Simulation summary

BaFe2P2O7F2 (100) surface in Pmmn, No. 59, outermost layer half a plane of Fe, subsurface 2 O, from the bulk band edges; hybrid DFT (HSE06); surface electron affinity χ 1.39 eV
ZnGa2VO6 in C2/c; r²SCAN+U; cell volume per atom 11.4 Å3/atom
GaIn2Zn2 in P4/mbm, No. 127; DFT (r2SCAN); Zn 3d orbital occupancy per atom 10; EF-referenced center of mass of the occupied Zn 3d partial DOS -7.77 eV; In 5s orbital occupancy per atom 1.5; EF-referenced center of mass of the occupied In 5s partial DOS -4.77 eV; In 5p orbital occupancy per atom 2.1; EF-referenced center of mass of the occupied In 5p partial DOS -3.88 eV
Pd7Y3Si4 in C2/m, No. 12; DFT (r2SCAN); stiffness matrix element C44 71.8 GPa; stiffness matrix element C55 56.0 GPa; stiffness matrix element C66 70.0 GPa; stiffness matrix element C15 -9.3 GPa; stiffness matrix element C25 1.3 GPa; stiffness matrix element C35 11.1 GPa
SnSc5S4 in I4/m, No. 87; DFT (r2SCAN); average volume of scandium atoms by Bader partitioning 11.2 Å^3; average volume of tin atoms by Bader partitioning 33.1 Å^3; average volume of sulfur atoms by Bader partitioning 25.9 Å^3
V3Ni4Pt in I4/mmm; DFT (r2SCAN); density of electronic states at εF 0.91 per eV per atom
RhCrNb2 in P4/mmm, No. 123; DFT (r2SCAN); CIE 1976 lightness 83; CIELAB a* 0.00; CIELAB b* (+ yellow, − blue) 4; C* value in CIELAB color space 4
MnInTeO6 in Pc; hybrid DFT (HSE06); clamped-ion dielectric permittivity ε(∞) 4.52; refr. index 2.13; double refraction 0.180; below-bandgap Fresnel reflectance 0.130; electronic polarisability 13.5 Å³ per formula unit